Calculated properties

Formula  Theory  Remark  Result  measured
tetragonal CuGaSe$_2$(110)/cubic Ge(110) heterojunction  r2SCAN+rVV10 with HSE06 band edges  -  band offset VBM(film) − VBM(substrate) -0.87 eV  the interface of Ge with CuGaSe2: valence band offset 0.62 eV (in size, amorphous Ge on fractured CuGaSe2, staggered gaps, photoemission)
cubic BP(110)/cubic ZnSe(110) heterojunction  r2SCAN+rVV10 with HSE06 band edges  -  band offset VBM(film) − VBM(substrate) 0.698 eV; band offset CBM(film) − CBM(substrate) 0.307 eV  -
trigonal MgCl$_2$(0001)/cubic GaAs(110) heterojunction  r2SCAN+rVV10 with HSE06 band edges  -  band offset VBM(film) − VBM(substrate) -3.83 eV; band offset CBM(film) − CBM(substrate) 1.87 eV  -
tetragonal Si$_3$Ge(112) [diamond structure (110)]/cubic ZnS(110) heterojunction  r2SCAN+rVV10  not checked against measurements  band offset VBM(film) − VBM(substrate) 1.77 eV  -